Formula	Space group	System	Theory	Remark	Result
Mo3O8Cl2	#1	-	r2SCAN+rVV10	-	shear modulus 27 GPa; Young's modulus 63 GPa
MnSiN2	Pna21	-	r2SCAN meta-GGA	-	largest altermagnetic splitting 0.15 eV; mean altermagnetic splitting 0.024 eV; lead of the best altermagnetic order over the best other 34.3 meV per magnetic atom
HgAl2Te2Cl4	#4	-	r2SCAN+D4	-	energy of formation -1.16 eV/atom
Cs2HgO2	I4/mmm	-	GGA-PBEsol	doubtful	lattice thermal conductivity along the c axis at 300 K 1.569 W/(m K)
Pb2CdF6	#164	-	r2SCAN meta-GGA	-	density 7.45 g/cm³; energy above competing phases 19 meV/atom; cohesive energy 3.85 eV/atom
LiBiF6(01-12) slab	#148	-	band alignment in G0W0 (on r2SCAN's bands)	-	surface ionisation energy by G0W0 13.24 eV; surface electron affinity by G0W0 6.20 eV
LuPaPt4	#107	-	r2SCAN meta-GGA	-	calculated band gap 0.00 eV
BaSi	Cmcm	on the lattice of SrSi	PBE+D3(BJ)	-	mean Fermi velocity 2.929 10⁵ m/s